Computed values

According to DFT-r2SCAN, Ti4TaC4 (I4/m) has a volume of the unit cell of 205.9 Å³ and a number of formula units Z of 2.